r2SCAN+D3(BJ) run on Ba3SrTe2Br4 [Pm, no. 6] finished: unit-cell volume (10 atoms) = 407.6 Å³
SCAN run on MgO [Fm-3m] finished: cell volume V (8 atoms) = 73.28 Å³, volume per atom = 9.160 Å³
GGA-PBEsol run on Mg5S3SeTe [Imm2, no. 44] finished: cell volume V = 503.2 Å³, number of formula units Z = 2, volume per atom = 25.16 Å³
GGA-PBE run on In3PAs2 [P3m1] finished: unit cell volume (Z = 1) = 171.3 Å³
r²SCAN run on CaAl2S4 [Pnma] finished: cell volume V (Z = 4) = 603.7 Å³
HSE06+D3 run on alpha-Bi2Mo3O12 (remark: D3 may have made this false) finished: volume of the unit cell = 939.1 Å³, number of atoms in the cell = 68, volume per atom = 13.81 Å³
HSE run on BiInO3 [R3c, no. 161] finished: volume of the conventional unit cell (hexagonal axes) = 439.3 Å³, number of formula units Z = 6
MACE-MPA-0 (machine-learned potential) run on SiO2 [C2] finished: unit cell volume (24 atoms) = 421.0 Å³
GGA-PBEsol run on CuInTe2 [R3m] finished: unit cell volume (hexagonal axes, Z = 3) = 353.8 Å³
HSE run on Hf2MnPt9 [P4/mmm, no. 123] finished: unit-cell volume = 188.5 Å³, number of atoms in the cell = 12
r²SCAN run on ZrSn7O16 [P1, no. 1] finished: cell volume V (Z = 1) = 264.0 Å³
r²SCAN run on LaScPd2Sn2 [P-3m1, no. 164] finished: volume of the unit cell (6 atoms) = 135.9 Å³